compound	symmetry	theory	result
LaYAuZn	P4mm	r2SCAN	unscreened plasma energy of free electrons 3.70 eV; least unscreened plasma energy over polarisations 3.04 eV; lowest plasmon 11.94 eV; plasmonic quality −ε1/ε2 at 633 nm 0.31; sunlight absorbed by an opaque piece 39 %; daylight through a 10 nm film 30 %
Cu2IrK2O6	R-3m	r2SCAN+U	unscreened plasma energy of free electrons 2.07 eV; least unscreened plasma energy over polarisations 0.37 eV; lowest plasmon 3.07 eV; width of clear window above plasmon 0.65 eV; plasmonic quality −ε1/ε2 at 633 nm 0.24; sunlight absorbed by an opaque piece 53 %
AsLaPd2Sb	P4/nmm	r2SCAN	unscreened plasma energy of free electrons 3.82 eV; least unscreened plasma energy over polarisations 2.52 eV; lowest plasmon 12.77 eV; sunlight absorbed by an opaque piece 46 %; daylight through a 10 nm film 30 %; width of hyperbolic range 0.00 eV
Al2C2Ti3V	P3m1	r2SCAN	unscreened plasma energy of free electrons 3.15 eV; least unscreened plasma energy over polarisations 2.02 eV; lowest plasmon 17.31 eV; sunlight absorbed by an opaque piece 49 %; daylight through a 10 nm film 28 %; width of hyperbolic range 0.00 eV